formula & symmetry & case & method & phonon frequency below which 50% of the heat is carried [cm⁻¹] & phonon frequency below which 90% of the heat is carried [cm⁻¹] \\
\hline
MgV$_{5}$O$_{12}$ & P1 & at 300 K & r2SCAN+U & 58 & 252 \\